r2SCAN+rVV10 gives barium strontium thorium nitride (BaSrTh2N4) (space group P63/mmc) a net magnetic moment of 0.00 μB/formula unit.
r²SCAN gives indium aluminum phosphide (InAl3P4) (space group Pmc21) a magnetic moment of 0.00 μB/formula unit.
HSE gives rubidium yttrium chromium oxide (RbYCr2O6) (space group P4/mmm) (remark: another spin order may be lower) a net moment of 4.0 μB/formula unit.
r²SCAN gives TlGaS2O8 (space group P321) a magnetic moment per formula unit of 0.00 μB.